First-principles data

Ta6AgAu (Pm-3) by EAM (force field) → cell volume 150.5 Å³, number of formula units Z 1
O$_{4}$SiTi (F$\bar{4}$3m, no. 216) by PBE → volume of the conventional unit cell (Z = 4) 502.1 Å³, volume per atom 20.92 Å³